Calculated properties

- GaBAsSb (R3m): LDA unit cell volume (hexagonal axes, 12 atoms) 229.3 Å³
- BeO (P42/mnm): r2SCAN unit cell volume 56.88 Å³, number of atoms in the cell 8
- CuBS2 (Amm2): optB88-vdW unit cell volume 129.4 Å³, number of formula units Z 2
- TiNbMn2Co4 (R-3m): r2SCAN unit cell volume (hexagonal axes) 309.8 Å³, number of atoms in the cell 24
- In2GeSiO7 (Cm): PBEsol unit cell volume 272.4 Å³, number of formula units Z 2
- BiTaTe4 (Pmn21): PBE+D3(BJ) unit cell volume (Z = 2) 366.4 Å³, volume per atom 30.54 Å³
- Ta4VMo (Amm2): PBEsol unit cell volume 198.2 Å³, number of formula units Z 2, volume per atom 16.52 Å³
- ScMnCo2 (Fm-3m): r2SCAN unit cell volume 211.8 Å³, number of formula units Z 4
- Cs3NiO2(TeO3) (P-1): r2SCAN unit cell volume (Z = 2) 506.6 Å³, volume per atom 25.33 Å³
- Nb3B2 (P4/mbm): LDA unit cell volume (Z = 2) 122.2 Å³, volume per atom 12.22 Å³
- TiSe2 (Pa-3): LDA unit cell volume (12 atoms) 242.0 Å³
- Sr2RhZn5 (I4mm): r2SCAN unit cell volume (16 atoms) 373.1 Å³
- YAu2O4 (C2/c): r2SCAN unit cell volume (Z = 4) 360.4 Å³
- B27 FeB: r2SCAN unit cell volume (8 atoms) 65.20 Å³
- Ca2NF (P-3m1): PBE+D3(BJ) unit cell volume (4 atoms) 62.88 Å³
- GePb2 (I-4m2): r²SCAN+rVV10 unit cell volume (Z = 4) 414.4 Å³, volume per atom 34.53 Å³